1. Hf3TiN4 (Pmmm, No. 47): BLYP unit cell volume 93.10 Å³, number of formula units Z 1
2. Zr4O5N2 (Aea2, No. 41): DFT-r2SCAN unit cell volume (Z = 8) 1064 Å³
3. ThNBr (P4/nmm): rev-vdW-DF2 unit cell volume (6 atoms) 126.6 Å³
4. Mg2ZrS3O (Cm, No. 8): DFT-r2SCAN unit cell volume (14 atoms) 298.4 Å³
5. Ta2Mn (I4/mcm, No. 140): DFT-PBEsol unit cell volume 186.2 Å³, number of formula units Z 4
6. Cu3Si2Bi3 (Pm, No. 6): r²SCAN+rVV10 unit cell volume (Z = 10) 1714 Å³, volume per atom 21.42 Å³
7. copper indium telluride (Cm, No. 8): PET-OMAD-S (machine-learned potential) unit cell volume 236.6 Å³, number of formula units Z 2
8. Fr2S2O7 (P-1, No. 2): DFT-r2SCAN unit cell volume (22 atoms) 449.7 Å³
9. C28H40NiO2P2 (P-1, No. 2): r²SCAN+rVV10 unit cell volume 660.7 Å³, number of atoms in the cell 73
10. ICl (Cmcm): PBEsol+D3(BJ) (remark: doubtful: it relaxed to a cell whose proportions differ from the given one's by over 8%) unit cell volume 244.6 Å³, number of atoms in the cell 8
11. Fe2NiAl3 (P-3m1, No. 164): PET-OMat-S (machine-learned potential) unit cell volume (Z = 1) 70.59 Å³
12. ilmenite-type zinc metatitanate (R-3, No. 148): DFT-r2SCAN unit cell volume (hexagonal axes, Z = 6) 310.6 Å³
13. rocksalt yttrium monoselenide: DFT-r2SCAN unit cell volume 191.1 Å³, number of formula units Z 4
14. Ga4P3Sb (Amm2, No. 38): DFT-PBEsol unit cell volume 353.2 Å³, number of formula units Z 2
15. MgHg2Se2S (Cmc21, No. 36): DFT-PBE unit cell volume 671.0 Å³, number of formula units Z 4
16. BiFeO4 (Pnc2, No. 30): r²SCAN+U unit cell volume 143.0 Å³, number of atoms in the cell 12
17. Sc2SnSe2S2 (Cm, No. 8): AM05 unit cell volume 341.7 Å³, number of formula units Z 2
18. BAl3N3P (Amm2, No. 38): PET-OMat-S (machine-learned potential) unit cell volume (Z = 2) 180.7 Å³
19. CrMoB4 (P-6m2, No. 187): PET-OMat-S (machine-learned potential) unit cell volume 102.6 Å³, number of formula units Z 2
20. spinel CuCo2Se4: SevenNet-l3i5 (machine-learned potential) unit cell volume (Z = 8) 1010 Å³
21. rhombohedral indium monoselenide: r²SCAN+D3(BJ) unit cell volume (hexagonal axes) 354.8 Å³, number of atoms in the cell 12, volume per atom 29.57 Å³
22. SrAu2Zn (R-3m): DFT-r2SCAN unit cell volume (hexagonal axes) 280.9 Å³, number of formula units Z 3
23. TiPtSe2Te2 (Cm, No. 8): rev-vdW-DF2 (remark: doubtful: it relaxed to a cell whose proportions differ from the given one's by over 8%) unit cell volume (12 atoms) 285.2 Å³
24. Zr4Al (I4/m, No. 87): EAM (force field) unit cell volume (Z = 2) 225.7 Å³, volume per atom 22.57 Å³